We ran r2SCAN+rVV10 on Pca21 ZrO2(100) on Fm-3m KCl(100) and found that its work of separation is 0.311 J/m², its shortest distance across is 2.63 Å and its interface dipole is 0.728 eV.
We ran r2SCAN+rVV10 on cubic MgRh2O4 (100) covered by face-centered cubic Rh (100) (remark: this method failed a lab check: work of separation) and found that its work of separation is 2.76 J/m².
When monoclinic As2Te3 (001) covered by trigonal MgCl2 (0001) is calculated with r2SCAN+rVV10, the work of separation is 0.166 J/m², the shortest distance across is 3.45 Å and the interface dipole is -0.0798 eV.
When NaCl-type TbAs (100) covered by 1T-PtTe2 (0001) is calculated with r2SCAN+rVV10, the work of separation is 0.55 J/m², the shortest distance across is 3.21 Å and the contact potential is 0.51 eV.
We ran r2SCAN+rVV10 on α-Li3N (10-10) covered by MgCu2-type NdPt2 (110) (remark: this method failed a lab check: work of separation) and found that its work of separation is 1.64 J/m².
We ran r2SCAN+rVV10 on hexagonal ZnO (11-20) covered by tetragonal SrMoO4 (001) and found that its work of separation is 1.23 J/m², its shortest distance across is 2.00 Å and its interface dipole is -0.221 eV.
When cubic InP (110) covered by cubic ZnTe (110) is calculated with r2SCAN+rVV10, the work of separation is 1.29 J/m², the shortest distance across is 2.32 Å and the interface dipole is 0.0196 eV.
We ran r2SCAN+rVV10 on tetragonal ZrAl3 (101) covered by hexagonal Ti2AlC (0001) and found that its work of separation is 3.61 J/m², its shortest distance across is 2.48 Å and its contact potential is 0.432 eV.
When TiAl(101) on TiO2-ended BaTiO3(001) (cubic perovskite structure) is calculated with r2SCAN+rVV10 (remark: this method failed a lab check: a work of adhesion's change between two substrates), the work of separation is 2.18 J/m², the work of adhesion (at most twice the metal's surface energy) is 2.18 J/m² and the contact angle is 86.2 degrees.
When Pa-3 PtP2(100) on I4mm Pb2ZrTiO6(110) [perovskite (100)] is calculated with r2SCAN+rVV10, the work of separation is 1.00 J/m², the shortest distance across is 1.64 Å and the interface dipole is 2.23 eV.
When antifluorite Ir2P (100) covered by pyrite-type PdAs2 (100) is calculated with r2SCAN+rVV10, the work of separation is 3.34 J/m², the shortest distance across is 2.37 Å and the contact potential is -0.292 eV.
When cubic GaP (110) covered by face-centered cubic Al (110) is calculated with r2SCAN+rVV10 (remark: this method failed a lab check: work of separation), the work of separation is 1.24 J/m².